Computed values

crystal & space group & theory & result \\
\hline
Ce1 Cs4 F12 Na3 & Im-3m, cubic & DFT-r2SCAN & plasma frequency 0.41 eV; Fermi-surface rms average of vF 0.40 ×10⁵ m/s; resistivity–mean free path product (ρλ) 140 ×10⁻¹⁶ Ω m²; spin polarisation of the current -100 % \\
Hf1 Pd3 & R-3m, rhombohedral & DFT-r2SCAN & plasma frequency 3.14 eV; Fermi-surface rms average of vF 4.58 ×10⁵ m/s; resistivity–mean free path product (ρλ) 28.2 ×10⁻¹⁶ Ω m²; minimum plasma frequency 2.97 eV; highest plasma frequency ωp in any direction 3.45 eV; ρλ along the most favorable axis 20.4 ×10⁻¹⁶ Ω m² \\
B4 Ni6 Sc1 & I-42m, tetragonal & DFT-r2SCAN & plasma frequency 2.53 eV; Fermi-surface rms average of vF 2.25 ×10⁵ m/s; resistivity–mean free path product (ρλ) 19.4 ×10⁻¹⁶ Ω m²; minimum plasma frequency 1.77 eV; highest plasma frequency ωp in any direction 2.84 eV; ρλ along the most favorable axis 15.7 ×10⁻¹⁶ Ω m² \\
Ge2 Ir1 La5 N1 & Cmc21, orthorhombic & DFT-r2SCAN & plasma frequency 1.19 eV; Fermi-surface rms average of vF 1.54 ×10⁵ m/s; resistivity–mean free path product (ρλ) 58.7 ×10⁻¹⁶ Ω m²; minimum plasma frequency 0.96 eV; highest plasma frequency ωp in any direction 1.37 eV; ρλ along the most favorable axis 46.4 ×10⁻¹⁶ Ω m² \\
Au3 Cu3 Zn2 & Immm, orthorhombic & DFT-r2SCAN & plasma frequency 6.95 eV; Fermi-surface rms average of vF 10.7 ×10⁵ m/s; resistivity–mean free path product (ρλ) 11.4 ×10⁻¹⁶ Ω m²; minimum plasma frequency 6.15 eV; highest plasma frequency ωp in any direction 7.40 eV; ρλ along the most favorable axis 10.1 ×10⁻¹⁶ Ω m² \\
hexagonal Laves phase LaOs2 & - & DFT-r2SCAN & plasma frequency 3.62 eV; Fermi-surface rms average of vF 3.11 ×10⁵ m/s; resistivity–mean free path product (ρλ) 12.9 ×10⁻¹⁶ Ω m²; minimum plasma frequency 3.15 eV; highest plasma frequency ωp in any direction 3.84 eV; ρλ along the most favorable axis 12.1 ×10⁻¹⁶ Ω m² \\
LaNi4Sn12 & Im-3 & DFT-r2SCAN & plasma frequency 3.33 eV; Fermi-surface rms average of vF 5.06 ×10⁵ m/s; resistivity–mean free path product (ρλ) 24.1 ×10⁻¹⁶ Ω m² \\
Al1 Cu1 Ga2 Sr1 & I-4m2, tetragonal & DFT-r2SCAN & plasma frequency 5.45 eV; Fermi-surface rms average of vF 8.43 ×10⁵ m/s; resistivity–mean free path product (ρλ) 14.1 ×10⁻¹⁶ Ω m²; minimum plasma frequency 5.31 eV; highest plasma frequency ωp in any direction 5.73 eV; ρλ along the most favorable axis 13.5 ×10⁻¹⁶ Ω m² \\